{"formula": "Sr6Sb3P", "sg": "P21/c", "case": "121Sb Mössbauer spectrum", "xc": "r²SCAN+rVV10", "mean isomer shift against InSb [mm/s]": 1.19}
{"formula": "BiSb3", "sg": "Pmm2", "case": "recoil-free γ-ray resonance absorption by antimony-121", "xc": "r²SCAN+rVV10", "mean isomer shift against InSb [mm/s]": -2.49}
{"formula": "Sb4O5Br2", "sg": "P21/c", "case": "recoil-free γ-ray resonance absorption by antimony-121", "xc": "r2SCAN", "mean isomer shift against InSb [mm/s]": -5.20}